Task: estimate the r²SCAN with spin–orbit coupling result for AgPdAuF6 (space group P42nm) (remark: The undoped crystal's own electrons and holes change the coefficient by 10 μV/K or more up to 10¹⁸ per cm³ at 300 K, up to 10²⁰ at 600 K and up to 10²¹ at 900 K, and the second set's often at heavier doping and lower temperature too. Those values, of which some even have their sign reversed, hang on the gap, and on giving electrons and holes the same relaxation time. r2SCAN usually makes a gap too narrow. HSE06 gives these bands a gap of 1.04 eV; The holes are so heavy that they may hop rather than move in bands, which the calculation assumes).
Answer: undoped electrical conductivity over relaxation time along the a axis at 300 K 0.0011 ×10¹⁸ per Ω m s, undoped electrical conductivity over relaxation time along the a axis at 600 K 0.26 ×10¹⁸ per Ω m s, undoped electrical conductivity over relaxation time along the a axis at 900 K 1.7 ×10¹⁸ per Ω m s, c-axis electrical conductivity per relaxation time σ/τ of the undoped material at 300 K 0.00017 ×10¹⁸ per Ω m s, c-axis electrical conductivity per relaxation time σ/τ of the undoped material at 600 K 0.024 ×10¹⁸ per Ω m s and c-axis electrical conductivity per relaxation time σ/τ of the undoped material at 900 K 0.13 ×10¹⁸ per Ω m s

Task: estimate the r²SCAN with spin–orbit coupling result for Ag2HgGeS4 (space group I-42m, No. 121) (remark: The undoped crystal's own electrons and holes change the coefficient by 10 μV/K or more up to 10¹⁸ per cm³ at 600 K and up to 10¹⁹ at 900 K, and the second set's often at heavier doping and lower temperature too. Those values, of which some even have their sign reversed, hang on the gap, and on giving electrons and holes the same relaxation time. r2SCAN usually makes a gap too narrow. HSE06 gives these bands a gap of 1.22 eV).
Answer: undoped conductivity σ divided by scattering time τ at 300 K 5.9e-05 ×10¹⁸ per Ω m s, undoped conductivity σ divided by scattering time τ at 600 K 0.034 ×10¹⁸ per Ω m s and undoped conductivity σ divided by scattering time τ at 900 K 0.36 ×10¹⁸ per Ω m s

Task: estimate the r²SCAN with spin–orbit coupling result for TiGeO4 (space group Cmmm, No. 65).
Answer: undoped conductivity σ divided by scattering time τ at 900 K 0.00013 ×10¹⁸ per Ω m s

Q: What does r²SCAN with spin–orbit coupling give for Ca3SnF2 (space group Cmcm, No. 63) (remark: The undoped crystal's own electrons and holes change the coefficient by 10 μV/K or more up to 10¹⁸ per cm³ at 900 K, and the second set's often at heavier doping and lower temperature too. Those values hang on the gap, and on giving electrons and holes the same relaxation time. r2SCAN usually makes a gap too narrow. HSE06 gives these bands a gap of 1.39 eV)?
A: The undoped electrical conductivity over relaxation time along the a axis at 600 K is 7.9e-05 ×10¹⁸ per Ω m s, the undoped electrical conductivity over relaxation time along the a axis at 900 K is 0.0074 ×10¹⁸ per Ω m s, the ratio of b-axis electrical conductivity to relaxation time at 600 K without doping is 8.6e-06 ×10¹⁸ per Ω m s, the ratio of b-axis electrical conductivity to relaxation time at 900 K without doping is 0.00099 ×10¹⁸ per Ω m s, the c-axis electrical conductivity per relaxation time σ/τ of the undoped material at 600 K is 0.00018 ×10¹⁸ per Ω m s and the c-axis electrical conductivity per relaxation time σ/τ of the undoped material at 900 K is 0.016 ×10¹⁸ per Ω m s.

Q: What does HSE06 with spin–orbit coupling give for KNbS2 (space group P63/mmc, No. 194)?
A: The undoped conductivity σ divided by scattering time τ at 900 K is 0.0038 ×10¹⁸ per Ω m s.

Q: What does HSE06 with spin–orbit coupling give for Zr3AlC2 MAX phase?
A: The undoped conductivity σ divided by scattering time τ at 300 K is 260 ×10¹⁸ per Ω m s, the undoped conductivity σ divided by scattering time τ at 600 K is 260 ×10¹⁸ per Ω m s and the undoped conductivity σ divided by scattering time τ at 900 K is 270 ×10¹⁸ per Ω m s.

Task: estimate the HSE06 with spin–orbit coupling result for monoclinic AgO.
Answer: ratio of electrical conductivity to relaxation time along the highest-conductivity axis at 600 K without doping 0.011 ×10¹⁸ per Ω m s, ratio of electrical conductivity to relaxation time along the highest-conductivity axis at 900 K without doping 0.30 ×10¹⁸ per Ω m s, second-largest eigenvalue of the σ/τ tensor at zero doping and 600 K 0.0046 ×10¹⁸ per Ω m s, second-largest eigenvalue of the σ/τ tensor at zero doping and 900 K 0.12 ×10¹⁸ per Ω m s, electrical conductivity divided by relaxation time (undoped, third-best conducting axis, 600 K) 0.0033 ×10¹⁸ per Ω m s and electrical conductivity divided by relaxation time (undoped, third-best conducting axis, 900 K) 0.085 ×10¹⁸ per Ω m s

Task: estimate the HSE06 with spin–orbit coupling result for Y4SnTe4 (space group C2/m).
Answer: undoped conductivity σ divided by scattering time τ at 300 K 15 ×10¹⁸ per Ω m s, undoped conductivity σ divided by scattering time τ at 600 K 17 ×10¹⁸ per Ω m s and undoped conductivity σ divided by scattering time τ at 900 K 21 ×10¹⁸ per Ω m s